With r²SCAN, we obtain for Ga₃Ni₄Mn [P4/mmm] a Fermi velocity (RMS average) of 4.49 10⁵ m/s, an ω_p,a of 5.20 eV, a plasma frequency for light polarized along b of 5.20 eV and a plasma frequency ω_p along c of 2.88 eV.
With r²SCAN, we obtain for a Ru₃Al gate on a-Al₂O₃ (remark: a learned potential made the glass; this method failed a lab check: effective work function on HfO₂) an effective work function of the metal on the dielectric of 4.399 eV.
Calculations on CuNiCaSi₂ [I4̄m2] with r²SCAN yield a product of resistivity and electron mean free path along the least favourable axis of 10.5 ×10⁻¹⁶ Ω m².
With r²SCAN, we obtain for ZnYSi [P6̄m2] an ε_1 at 633 nm of 2.2 and an Im(ε) at 633 nm of 14.
With r2SCAN+rVV10, we obtain for a (101)-oriented surface of In₂BiTe₄ [P4/nnc] (terminated by a half-occupied layer of Te over a half-occupied layer of In, a half-occupied layer of Te and Te) a vertical relaxation of surface tellurium (negative towards the centre of the slab) of 0.09 angstrom.
Calculations on C16H10Cl4O6Zn [P-1] with r2SCAN+rVV10 yield an average volume of zinc atoms by Bader partitioning of 11.3 Å³, an average volume of hydrogen atoms by Bader partitioning of 6.2 Å³, an average volume of carbon atoms by Bader partitioning of 9.2 Å³, an average volume of oxygen atoms by Bader partitioning of 15.4 Å³ and an average volume of chlorine atoms by Bader partitioning of 29.1 Å³.
Calculations on MnInGaO4 [Imma] (at 300 K) with r2SCAN+U yield an a-axis lattice thermal conductivity of a single 100 nm grain of 7.6 W m⁻¹ K⁻¹, a grain-interior phonon thermal conductivity parallel to b at 100 nm grain size of 8.8 W m⁻¹ K⁻¹ and a single-grain lattice thermal conductivity κ_l (c axis, 100 nm grain) of 7.5 W m⁻¹ K⁻¹.
Calculations on Mo₈Ta [I4/mmm] with r²SCAN yield a density of states within about 0.2 eV of the Fermi energy of 0.519 states/eV per atom.
With r2SCAN with HSE06 band edges, we obtain for Ag vacancy in Ag2MgGeO4 [I-4] (site 2c at 0 0.5 0.25) (remark: further charges may be stable) an E_CBM - E(0/1−) of 0.95 eV.
With r2SCAN+rVV10, we obtain for MoSi₂(001) with an Ag(100) overlayer a work of separation of 2.17 J m-2, a shortest film–substrate distance of 2.43 angstrom and a ΔΦ (Ag relative to MoSi₂) of -0.24 eV.
Calculations on Al₂₀Nb₂Ba [Fd3̄m] with r²SCAN yield a magnetic moment of 0.0 μ_B/atom.
With r2SCAN with HSE06 band edges, we obtain for nitrogen incorporated on the oxygen sublattice (N_O) in Cr₄BiRbO₁₄ [P2₁/c] (crystallographic site 4e, x/a = 0.31, y/b = 0.1, z/c = 0.8) (remark: further charges may be stable) a ZPL position for electron capture by a center of charge 0 of 1.77 eV and a classical activation energy for non-radiative electron capture by a centre of charge 0 of 0.01 eV.